NiPt3 [I4/mmm] by r²SCAN → bare conduction-electron plasma energy Ep 6.05 eV, smallest principal Drude plasma energy ħω_p 5.71 eV, −Re(ε)/Im(ε) at a wavelength of 633 nm 0.82, solar-weighted absorptance of an optically thick sample 25 %, luminous transmittance T_lum for a 10 nm thin film 17 %, width of the hyperbolic region 0.00 eV